Computed values

monoclinic Rb2DyYTe4 in No. 10
functional: r2SCAN+rVV10
cell volume per atom: 37 Å3/atom